{"formula": "Cu2WS4/antimonene van der Waals heterostructure", "xc": "r2SCAN+rVV10 with HSE06 band edges", "remark": "this method failed a lab check: barrier for holes", "VBO (antimonene relative to Cu2WS4) [eV]": 1.350}
{"formula": "HfS2 on GeBi2Te4", "xc": "r2SCAN+rVV10 with HSE06 band edges", "remark": "this method failed a lab check: barrier for holes", "VBO (GeBi2Te4 relative to HfS2) [eV]": 1.416}
{"formula": "GaGeTe/InSe van der Waals heterostructure", "xc": "r2SCAN+rVV10 with HSE06 band edges", "remark": "this method failed a lab check: barrier for holes", "VBO (InSe relative to GaGeTe) [eV]": -1.06}
{"formula": "SnSe2/ZnPS3 van der Waals heterostructure", "xc": "r2SCAN+rVV10 with HSE06 band edges", "remark": "this method failed a lab check: barrier for holes", "VBO (ZnPS3 relative to SnSe2) [eV]": -0.222}
{"formula": "PbI2/PtTeS van der Waals heterostructure", "xc": "r2SCAN+rVV10 with HSE06 band edges", "remark": "this method failed a lab check: barrier for holes", "VBO (PtTeS relative to PbI2) [eV]": 0.358}
{"formula": "WTeS/In2Se3-tet van der Waals heterostructure", "xc": "r2SCAN+rVV10 with HSE06 band edges", "remark": "this method failed a lab check: barrier for holes", "VBO (In2Se3-tet relative to WTeS) [eV]": 0.554}
{"formula": "PdSe2/ZrS2 van der Waals heterostructure", "xc": "r2SCAN+rVV10 with HSE06 band edges", "remark": "this method failed a lab check: barrier for holes", "VBO (ZrS2 relative to PdSe2) [eV]": -0.909}
{"formula": "PbFI on WS2", "xc": "r2SCAN+rVV10 with HSE06 band edges", "remark": "this method failed a lab check: barrier for holes", "VBO (WS2 relative to PbFI) [eV]": 1.110}